Simulation summary

With rev-vdW-DF2, we obtain for CrSiO3 (Pmma, #51) (spiral order, spins rotating in 120° steps) a largest on-site spin moment of 3.517 μ_B and a magnetic energy difference ΔE vs. the FM-start calculation of -88.65 meV per Cr atom.
Calculations on MgVO3 (Cmcm, #63) (+0.8% isotropic strain within the (100) plane) with LDA yield a largest on-site spin moment of 0.974 μ_B.